{"formula": "ordered HgS0.25Se0.5Te0.25", "sg": "Pmm2", "xc": "LDA", "volume of the conventional unit cell (8 atoms) [Å³]": 229.6}
{"formula": "La2Mg2Al15", "sg": "R-3m", "xc": "r2SCAN", "unit cell volume (hexagonal axes) [Å³]": 1077, "number of formula units Z": 3}